With PET-OMat-S (machine-learned potential), we obtain for CoFeAs in F-43m, no. 216 a unit-cell volume of 160.2 Å³ and a number of formula units Z of 4.
With PET-OMat (a learned potential that was trained on PBE), at its own relaxed structure and not DFT's, we obtain for zinc-blende AlAs in F-43m a unit cell volume (Z = 4) of 188.3 Å³.